With DFT (r2SCAN), we obtain for BaBiO2(NO3) (Cm) a magnetic moment per formula unit of 0.00 μB.